La2O2Te in I4/mmm (geometry optimized with r2SCAN) was studied in an optimally tuned hybrid with spin-orbit coupling, where its computed band gap equals 3.04 eV.
Within r²SCAN, TlAg(BF4)2 in R-3 is found to have an E_f of -2.66 eV/atom.